Simulation summary

| compound | symmetry | case | method | phononic part of the thermal conductivity [W/(m·K)] | lattice thermal conductivity without isotope scattering [W/(m·K)] | lattice thermal conductivity at a grain size of 100 nm [W/(m·K)] | thermal diffusivity α (lattice only) [mm²/s] | heat capacity at constant volume (Cv) [MJ/(m³ K)] | heat-capacity-weighted anharmonic phonon linewidth as a percentage of frequency |
|---|---|---|---|---|---|---|---|---|---|
| monoclinic V(CO3)2 | P21/c, No. 14 | evaluated at temperature T = 600 K | r2SCAN+U | 2.0 | 2.0 | 1.9 | 0.66 | 3.07 | 6.7 |